Calculated properties

When orthorhombic Ga2In3P5 in Imm2 is calculated with DFT (PBEsol) (remark: doubtful), the static permittivity is 14.
When Co-1212 (CoCu2YSr2O7) is calculated with r2SCAN+U and HSE06, the static permittivity is 15.